Calculated properties

Compound, Space group, Functional, C_v(50 K) [J/(mol K)], C_v(100 K) [J/(mol K)], C_v(200 K) [J/(mol K)], C_v(298 K) [J/(mol K)], C_v(600 K) [J/(mol K)], C_v(1000 K) [J/(mol K)], measured
CsLiHgS2, Cmme, r²SCAN+rVV10, 53.0, 79.5, 106.0, 115.0, 122.0, 124.0, -
CaTe2O5, Pbcn, r²SCAN, 41.6, 83.2, 132.0, 157.6, 185.6, 194.4, -
BeCd2O3, "Cmc21, #36", r²SCAN, 27.0, 51.0, 89.4, 112.8, 138.0, 145.2, -
AlBa2SbSe5, "Cmc21, #36", r²SCAN+rVV10, 100.8, 166.5, 204.3, 215.1, 222.3, 223.2, -
K2LiMnO4, C2/m, r²SCAN+U, 38.4, 84.8, 133.6, 158.4, 185.6, 194.4, -
CuTm2B4O10, "P21/c, #14", r²SCAN, 27, 80, 175, 248, 357, 396, -
MgIn2S4, Fd-3m, r²SCAN, 37.8, 91.0, 142.8, 158.9, 170.1, 172.9, -
AlGeP, "P3m1, #156", r²SCAN, 11.4, 30.0, 54.3, 64.2, 72.0, 73.8, -
CuTeSeCl, "P21/c, #14", r²SCAN+rVV10, 40.0, 71.6, 90.8, 95.6, 98.8, 99.2, -
Ga3Sr3SbSi2O14, "P321, #150", r²SCAN, 76, 186, 329, 414, 518, 552, -
ZrVF6, Fm-3m, r²SCAN+U, 40.0, 91.2, 144.0, 167.2, 189.6, 196.0, -
Gd6Cs2N2Te7, "C2/m, #12", r²SCAN+rVV10, 216, 321, 381, 401, 418, 422, -
Co4YB4, "P42/nmc, #137", r²SCAN, 18.9, 68.4, 137.7, 172.8, 208.8, 218.7, -
Ca6VN5, P63/mcm, r²SCAN, 37, 118, 210, 248, 283, 293, -
eta-carbide Co6W6C, -, r²SCAN, 74, 181, 263, 291, 315, 321, -
OsSbSe, "P21/c, #14", r²SCAN, 16.5, 44.7, 64.8, 69.9, 73.5, 74.4, -
InSrF5, "C2/c, #15", r²SCAN, 44.8, 91.7, 135.8, 153.3, 168.7, 172.2, -
Ti2AlC, R-3m, r²SCAN, 6.8, 30.4, 62.4, 78.0, 93.2, 97.2, "Ti2AlC (P63/mmc): heat capacity 78 J/(mol K) (ceramic, 298 K)"
BaFe2P4O14, "P-1, #2", r²SCAN+U, 50, 136, 262, 338, 449, 494, -
SnZnCu2Se3S, "P1, #1", r²SCAN, 70.4, 132.8, 176.8, 188.8, 196.8, 198.4, -
MnCa5Se6, "C2/m, #12", r²SCAN+rVV10, 96, 205, 270, 286, 295, 298, -
RuYCaSrO6, "Pc, #7", r²SCAN, 31, 89, 165, 201, 235, 244, -
Sr4GeN4, "P21/c, #14", r²SCAN, 45.9, 103.5, 163.8, 190.8, 214.2, 220.5, -
TiZn2O4, "Fd-3m, #227", r²SCAN, 17.5, 57.4, 111.3, 137.2, 163.1, 170.1, heat capacity 137.3 J/(mol K) (298.15 K)